Simulation summary

Cd4S7SeSn2 in Pm, No. 6
functional: HSE06
Se–neighbour distance averaged over the 3 closest atoms: 2.609 angstrom
S–neighbour distance averaged over the 3 closest atoms: 2.505 angstrom